DFT results

Gd2CF2 (P-3m1, No. 164) was studied in SevenNet-l3i5 (machine-learned potential), where its unit cell volume equals 79.10 Å³, its number of formula units Z equals 1 and its volume per atom equals 15.82 Å³.
Within PBE+D3(BJ), TaWMo2Se8 (Pmm2, No. 25) is found to have a volume of the conventional unit cell of 241.0 Å³, a number of formula units Z of 1 and a volume per atom of 20.08 Å³.
Within r2SCAN meta-GGA, Pd3CuZn4 (P4/mmm, No. 123) is found to have a unit cell volume (Z = 1) of 108.5 Å³.
Within HSE06 hybrid DFT, Tl2AsF5 (I4mm, No. 107) is found to have a unit cell volume (Z = 2) of 335.8 Å³.
Within r2SCAN meta-GGA, AgInTe2 (P3m1, No. 156) is found to have a cell volume of 137.4 Å³ and a number of atoms in the cell of 4.
antiperovskite Sr3PbO was studied in PET-OMAD-S (machine-learned potential), where its unit cell volume equals 133.9 Å³, its number of formula units Z equals 1 and its volume per atom equals 26.78 Å³.
Within r2SCAN meta-GGA, Sr2IrTaO6 (I4/m, No. 87) is found to have a cell volume of 252.6 Å³, a number of atoms in the cell of 20 and a volume per atom of 12.63 Å³.
Within DFT (PBEsol), Ba2NiPtO6 (P3m1, No. 156) is found to have a unit cell volume of 141.0 Å³ and a number of atoms in the cell of 10.